Computed values

Ca0.267Mg0.733CN2 in R-3m, rhombohedral, random solid solution; HSE; bandgap to the zone-center conduction band edge 5.18 eV; energy gap Eg from the VBM to the CB valley at k ≈ (0.46, 0, 0.84) 5.27 eV